Yb3O4Br (space group Cmcm); PBEsol; PBEsol gap of the bands other than f, at the valence in the Hubbard-I limit 3.7 eV
neptunium diboride (space group No. 191); PBEsol; PBEsol gap of the bands other than f, at the valence in the Hubbard-I limit 0.0 eV